Simulation summary

PBEsol predicts that Ta₆CN₂ in C2/m has a unit-cell volume (Z = 2) of 239.8 Å³ and a volume per atom of 13.32 Å³.
rev-vdW-DF2 predicts that PBrCl₄ in P4̄3m has a cell volume V of 192.7 Å³, a number of formula units Z of 1 and a volume per atom of 32.12 Å³.
PBE gives zirconium tin telluride (ZrSnTe₄) in P4̄m2 a conventional cell volume (Z = 1) of 198.3 Å³ and a volume per atom of 33.04 Å³.
r2SCAN gives BaSc₂OF₆ in Cmmm a volume of the conventional unit cell (Z = 2) of 284.8 Å³.
optB88-vdW predicts that ZrHfTi2O8 in P-1 has a volume of the conventional unit cell of 140.6 Å³, a number of atoms in the cell of 12 and a volume per atom of 11.72 Å³.
r2SCAN+rVV10 gives ZrTiGe2Te2 in P4mm a unit cell volume of 131.1 Å³ and a number of atoms in the cell of 6.
HSE03+SOC gives ordered Zr₂CS₀.₅Se₀.₅ in P6̄m2 a unit cell volume (8 atoms) of 126.1 Å³.
LDA gives tin silicide (SnSi₃) in Pmmn a cell volume V of 180.0 Å³ and a number of formula units Z of 2.
PBEsol gives yttrium scandium nitride (YSc₂N₃) in P3̄m1 a volume of the conventional unit cell (6 atoms) of 73.01 Å³.
r2SCAN predicts that KGdSiS₄ in P2₁/m has a unit cell volume (14 atoms) of 349.0 Å³.
PBEsol+U predicts that RbK₄CuO₂S in P4/mmm has a unit-cell volume (9 atoms) of 239.2 Å³ and a volume per atom of 26.58 Å³.
r2SCAN+rVV10 gives LiZn2GaCl6 in C2/c a unit-cell volume of 998.4 Å³ and a number of formula units Z of 4.
PBE+D3(BJ) predicts that Sn₄S₃Se₃Te₂ in Pm has a unit cell volume of 309.4 Å³ and a number of formula units Z of 1.
r2SCAN gives strontium aluminum selenide (SrAl₂Se₄) in Cccm a unit cell volume (Z = 4) of 759.4 Å³ and a volume per atom of 27.12 Å³.
r2SCAN predicts that ordered Na₁.₅Li₀.₅PtO₃ in C2/m has a unit cell volume (24 atoms) of 256.3 Å³.
r2SCAN+D3(BJ) gives InSb₃Se₂Te₄ in R3m a cell volume V (hexagonal axes, 30 atoms) of 914.7 Å³.